First-principles data

Ba2AlSbTe5 in Cmc21, No. 36 by r2SCAN+rVV10 -> V_zz at the Al nucleus -0.99 ×10²¹ V/m², (V_xx − V_yy)/V_zz at the Al site 0.50, magnitude of the Al quadrupole coupling constant 3.49 MHz, highest-frequency Al NQR line 1.00 MHz, V_zz at the Sb nucleus -8.15 ×10²¹ V/m², (V_xx − V_yy)/V_zz at the Sb site 0.14
Cs2Rb6KF in P1, No. 1 by DFT (r2SCAN) -> E_hull 61 meV atom⁻¹, E_coh per atom 1.29 eV/atom, ρ_calc 1.69 g cm⁻³
K3CmO3 in Imma, No. 74 by DFT (r2SCAN) -> electron DOS mass m_de 0.55 m_e, effective conduction band density of states (300 K) 1e+19 cm⁻³, energy distance to the next-lowest conduction band with the same spin orientation 1.45 eV, hole effective mass 8.4 m_e, density-of-states mass m_d* for holes 14 m_e, effective density of states for holes at T = 300 K 1.3e+21 cm⁻³
AgGe2SbTe4 in R-3m, No. 166 by DFT (r2SCAN) -> ρ_calc 6.62 g cm⁻³, energy above the convex hull of competing phases 62 meV atom⁻¹, E_coh per atom 2.82 eV/atom
La6GaGe2 in Immm, No. 71 by DFT (r2SCAN) -> volume 30.8 Å^3/atom
Ag2AlTeSe4 in P1, No. 1 by r2SCAN+rVV10 -> (ρλ)_max (worst transport axis) 109 ×10⁻¹⁶ Ω m²
rock-salt MnTe by r2SCAN+rVV10 -> separation of the two highest valence bands in the VBM spin channel 0.00 eV
Ca2NiPdSn4 in Amm2, No. 38 by DFT (r2SCAN) -> free-carrier plasma energy without interband screening 4.62 eV, minimum principal-axis bare plasma energy ħω_p,min 4.45 eV, lowest bulk plasmon energy 13.14 eV, solar absorptance of an opaque sample 44 %, luminous transmittance of a 10 nm thick film 27 %, energy width ΔE of the hyperbolic window 0.00 eV
AgCuS in Pnma, Cl on S's site by DD-RSH-CAM -> (+/-) transition level above the valence band 1.01 eV, (+/-) transition level below the conduction band 0.34 eV
P4S10 in P-1, No. 2 by r2SCAN+rVV10 -> E_hull 0.0 meV atom⁻¹, E_coh per atom 3.42 eV/atom, ρ_calc 2.11 g cm⁻³ [lab value: density 2.03 g/cm³ (given as relative density)]
ScCu5In7 in Imm2, No. 44 by DFT (r2SCAN) -> number of 5p electrons per indium atom in filled states 2.3, E_F-referenced center of mass of the occupied In 5p partial DOS -3.89 eV
cubic NaBr (100)/orthorhombic Sr2PdO3 (001) junction by r2SCAN+rVV10 -> work of separation (WoS) 0.593 J/m2, d_min (film–substrate) 2.40 Å, dipole potential step across the interface 1.26 eV
KP4N7 in Pnma, No. 62 by DFT (r2SCAN) -> r²SCAN energy gap without spin-orbit interaction 4.48 eV
PdAgAu in C2, No. 5 by DFT (r2SCAN) -> elastic constant C11 214 GPa, elastic constant C12 116 GPa, elastic constant C13 108 GPa, elastic constant C22 213 GPa, elastic constant C23 106 GPa, elastic constant C33 228 GPa
CsAgCaH4 in I4mm by PBEsol+D3(BJ) -> lowest ω_opt(Γ) (< 0 if imaginary) -636.7 cm⁻¹, mean clamped-ion dielectric constant 6.013, directionally averaged long-wavelength refractive index 2.452
YScIr in C2/m, No. 12 by DFT (r2SCAN) -> lightness in the CIE L*a*b* color space 72, CIELAB a* 13, b* value 5, C* value in CIELAB color space 14
PrSbTe in P4/nmm, No. 129 by r2SCAN+rVV10 (remark: 4f levels left out) -> E_hull 0.0 meV atom⁻¹, ρ_calc 7.15 g cm⁻³, ΔH_f (incl. SOC) -1.404 eV/atom
CaNi2Cu4 in I4/mmm, No. 139 by DFT (r2SCAN) -> Ca-3d N(E_F) per eV per Ca atom 0.30, Ni-3d N(E_F) per eV per Ni atom 0.92, Cu-3d N(E_F) per eV per Cu atom 0.11
SrAg4Sb2 in R-3m, No. 166 by DFT (r2SCAN) -> DOS at the Fermi level (SOC included) 0.12 per eV per atom
Mg2GaSbN4 in Pmn21, No. 31 by DFT (r2SCAN) -> conduction-band effective mass 0.21 m_e
Ca6TeS4 in Cmcm, No. 63 by r2SCAN+rVV10 -> E_coh per atom 4.63 eV/atom, ρ_calc 2.96 g cm⁻³, ΔH_f (incl. SOC) -2.072 eV/atom
Sc2AuZn3 in Pmm2, No. 25 by DFT (r2SCAN) -> calculated band-gap energy (incl. SOC) 0.00 eV
NiMnAsO6 in P-31c, No. 163 by r2SCAN+U -> avg. Bader charge (Ni) 1.48 e, avg. Bader charge (Mn) 2.03 e, avg. Bader charge (As) 2.90 e, avg. Bader charge (O) -1.07 e
PoO2 in Fm-3m, No. 225, chlorine atom occupying an oxygen lattice site (Cl_O), optimal growth conditions for forming the defect by r2SCAN with HSE06 band edges (remark: further charges may be stable) -> formation energy (charge 0, Fermi level at VBM) 3.15 eV
Sr3Sn2 in P43212 by DFT (r2SCAN) -> E_hull 28 meV atom⁻¹, E_coh per atom 3.12 eV/atom, ρ_calc 4.70 g cm⁻³, ΔH_f (incl. SOC) -0.744 eV/atom
Y2MgAu4In in P4/mmm, No. 123 by DFT (r2SCAN) -> intraband plasma frequency 5.76 eV, root mean square (RMS) electron velocity on the Fermi surface 7.72 ×10⁵ m/s, λ × ρ_0 12.1 ×10⁻¹⁶ Ω m², smallest principal plasma frequency 5.72 eV, largest principal plasma frequency 5.85 eV, product of bulk resistivity and mean free path (ρ_0λ) along the optimal axis 11.9 ×10⁻¹⁶ Ω m²
tetragonal Zr2Ni (101)/fcc Cu (110) junction, fit 4 by r2SCAN+rVV10 -> work of separation (WoS) 3.37 J/m2, d_min (film–substrate) 2.41 Å, work function of Zr2Ni minus that of Cu -0.919 eV
Sc2Te3 in Fddd, No. 70, zinc atom occupying a scandium lattice site (Zn_Sc), 16g position, fractional coordinates 0.12, 0.12, 0.04, growth environment where the defect forms most readily by r2SCAN+rVV10 with HSE06 band edges -> formation energy for E_F in the middle of the band gap 0.76 eV
K3VCl6 in P21/c, No. 14 by hybrid DFT (HSE06) -> largest unsigned sphere-projected magnetic moment among vanadium sites 1.76 μB
Li8Mn4O11 in P1, No. 1 by r2SCAN+U -> separation of the two highest valence bands in the VBM spin channel 0.07 eV
CaAl2Te4 in I422, No. 97, +3% biaxial strain parallel to (110), zero out-of-plane strain by LMBJ -> harmonic average of the effective mass of holes over crystal directions 0.601 m_e
interface of NaSbO3 with K0.5Ag0.5TaO3, coherently strained to (001)-oriented SrTiO3 by a dielectric-dependent hybrid with spin–orbit coupling (remark: this method failed a lab check: barrier for electrons) -> barrier height for electrons going from NaSbO3 to K0.5Ag0.5TaO3 1.21 eV